Computed values

LaTaO$_{3}$(TeO$_{3}$) (space group P$\bar{1}$, No. 2) by r2SCAN → V/N 14.5 Å³ per atom
HfSc3Ta4Ga4 (space group I4mm), -4.5% uniaxial strain along [100] by HSE06 → V/N 18.7 Å³ per atom